At the PBE+D3(BJ) level, Li2HN [R3m] shows a volume of the unit cell (hexagonal axes, Z = 3) of 95.86 Å³ and a volume per atom of 7.988 Å³.
At the PBEsol level, ScInAl2N4 [I-4] shows a volume of the unit cell of 199.1 Å³ and a number of formula units Z of 2.
According to r2SCAN, Ag2TeI6 [C2] has a volume of the unit cell of 737.3 Å³ and a number of formula units Z of 2.
According to PET-OMat-S+D3(BJ) (machine-learned potential), As2S2Te [I41md] has a volume of the unit cell (20 atoms) of 493.2 Å³.
At the r2SCAN+rVV10 level, Cd5Zn(SH)S5Cl [Pmn21] shows a volume of the unit cell of 650.7 Å³ and a number of atoms in the cell of 28.
At the r2SCAN+D3(BJ) level, Mo4S4Se3Te [Pm] shows a volume of the unit cell of 236.7 Å³ and a number of formula units Z of 1.
At the r2SCAN level, La3InGa3 [C2/m] shows a volume of the unit cell (Z = 4) of 756.3 Å³.
According to vdW-DF-cx, AgBiO2 [R-3m] has a volume of the unit cell (hexagonal axes, 12 atoms) of 183.3 Å³ and a volume per atom of 15.28 Å³.
According to r2SCAN, CaZn3Ge2 [C2/m] has a volume of the unit cell (24 atoms) of 447.4 Å³ and a volume per atom of 18.64 Å³.
At the TPSS level, SrMg2Y [Fm-3m] shows a volume of the unit cell of 499.8 Å³ and a number of formula units Z of 4.
At the MACE-MPA-0 (machine-learned potential) level, Au2InSn [R3m] shows a volume of the unit cell (hexagonal axes, Z = 3) of 287.5 Å³ and a volume per atom of 23.96 Å³.
At the r2SCAN level, Rb2NaCmF6 [I4/m] shows a volume of the unit cell (20 atoms) of 362.0 Å³.
According to PBEsol, HfTi3 [P63/mmc] has a volume of the unit cell of 143.8 Å³ and a number of formula units Z of 2.
According to SCAN, CsLu7S11 [Cmce] has a volume of the unit cell (Z = 8) of 3791 Å³ and a volume per atom of 24.94 Å³.
According to optB86b-vdW, Ru [R-3m] has a volume of the unit cell (hexagonal axes) of 122.3 Å³ and a number of atoms in the cell of 9.
At the r2SCAN+rVV10 level, CsBa2Br4Cl [I4/mcm] shows a volume of the unit cell of 1132 Å³ and a number of atoms in the cell of 32.
According to MS-PBEl, PtAu2Cu [Cmmm] has a volume of the unit cell of 121.6 Å³ and a number of atoms in the cell of 8.
According to HSE06, Ba2MgBiSb [Pmc21] has a volume of the unit cell of 435.7 Å³, a number of atoms in the cell of 10 and a volume per atom of 43.57 Å³.
At the r2SCAN level, Ba4PbP [P4/mmm] shows a volume of the unit cell (Z = 1) of 262.0 Å³ and a volume per atom of 43.67 Å³.
At the r2SCAN+U level, Mg2MnWO6 [R3] shows a volume of the unit cell (hexagonal axes, Z = 3) of 326.1 Å³.
At the HSE06 level, Sr2CuZn2As3 [P63/mmc] shows a volume of the unit cell of 361.9 Å³, a number of atoms in the cell of 16 and a volume per atom of 22.62 Å³.
At the WC level, LiCoSe2 [R-3m] shows a volume of the unit cell (hexagonal axes, 12 atoms) of 202.0 Å³.
According to PBEsol, cubic VFeSb has a volume of the unit cell of 187.4 Å³, a number of formula units Z of 4 and a volume per atom of 15.61 Å³.
At the MS0 level, SrAg2GeS3Se [P1] shows a volume of the unit cell of 190.2 Å³ and a number of atoms in the cell of 8.
According to PBEsol, TiSnPt2S8 [C2/m] has a volume of the unit cell of 489.3 Å³, a number of atoms in the cell of 24 and a volume per atom of 20.39 Å³.
At the r2SCAN+rVV10 level, CaMnHgP2 [P21/m] shows a volume of the unit cell (Z = 2) of 207.0 Å³.
According to r2SCAN, TaHfW4 [C2/m] has a volume of the unit cell of 203.7 Å³ and a number of formula units Z of 2.
At the LDA level, Y2PtAg [Fm-3m] shows a volume of the unit cell of 333.9 Å³, a number of formula units Z of 4 and a volume per atom of 20.87 Å³.
At the r2SCAN level, Sr2BN2I [P21/m] shows a volume of the unit cell of 579.6 Å³ and a number of formula units Z of 4.
At the PBEsol level, ordered Si0.25Ge0.75O2 [C2] shows a volume of the unit cell (24 atoms) of 350.8 Å³.
At the PET-MAD-S 1.6+D3(BJ) (machine-learned potential) level, ordered In0.25Ga0.75SeTe [P1] shows a volume of the unit cell (12 atoms) of 334.7 Å³.
According to LDA, IrB [Cmcm] has a volume of the unit cell (Z = 4) of 80.51 Å³.